Simulation summary

MACE-MPA-0 (machine-learned potential) gives Cu3Au-type MnNi3 (+1.6% biaxial strain parallel to (001), zero out-of-plane strain) an E_strain of 7.489 meV/atom and an average in-plane normal stress (+ tensile, − compressive) of 6.288 GPa.
HSE gives KAlTe2 (#140) a volume per atom of 32.9 Å3/atom.
PBEsol+DMFT predicts that Sr2Cr3As2O2 (#119) (at 8 GPa) has a calculated electronic band gap of 0.00 eV.
r2SCAN+rVV10 predicts that KCd4AsP2 (#166) has a mean K Bader volume of 20.8 Å³, a mean Cd Bader volume of 22.0 Å³, a mean As Bader volume of 28.0 Å³ and a mean P Bader volume of 30.3 Å³.